- bcc elemental sodium: EAM (force field) unit cell volume (2 atoms) 78.99 Å³, volume per atom 39.49 Å³
- AlPt2Mg (I4/mmm, #139): TPSS unit cell volume (Z = 2) 119.4 Å³
- SnGe2O6 (C2, #5): TPSS unit cell volume (18 atoms) 283.1 Å³
- SnAu2 (P-3m1, #164): r2SCAN+rVV10 unit cell volume (3 atoms) 64.83 Å³, volume per atom 21.61 Å³
- NiCu3O5 (C2/c, #15): hybrid DFT (HSE06) unit cell volume (72 atoms) 745.9 Å³
- CsAuHgTe2 (Cmme): DFT (r2SCAN) unit cell volume (Z = 4) 759.5 Å³, volume per atom 37.98 Å³
- YScO3 (R32, #155): DFT (r2SCAN) unit cell volume (hexagonal axes, 30 atoms) 392.1 Å³, volume per atom 13.07 Å³
- NbGeW2Si2 (Amm2, #38): DFT (PBEsol) unit cell volume (12 atoms) 178.2 Å³, volume per atom 14.85 Å³
- InCdPS (R3m, #160): HSE06+D3 unit cell volume (hexagonal axes) 295.8 Å³, number of formula units Z 3, volume per atom 24.65 Å³
- Ga2ZnAg5 (Immm, #71): DFT (r2SCAN) unit cell volume 275.0 Å³, number of formula units Z 2, volume per atom 17.19 Å³
- PbRhSc3Y3Si (P-6, #174): optPBE-vdW unit cell volume (9 atoms) 216.8 Å³
- Co4ScLaB4 (P4/mmm, #123): DFT (r2SCAN) unit cell volume (Z = 1) 116.1 Å³
- Cs4(HSeO4)2(H3AsO4)(SeO4) (P21): DFT (r2SCAN) unit cell volume (58 atoms) 981.9 Å³
- Zn2SeTe (P3m1, #156): DFT (PBEsol) unit cell volume 301.2 Å³, number of formula units Z 3
- Al3CuWNb (R3m, #160): DFT (LDA) unit cell volume (hexagonal axes, 18 atoms) 250.3 Å³
- BaAl2GaSi (I4mm): hybrid DFT (HSE06) unit cell volume (10 atoms) 218.4 Å³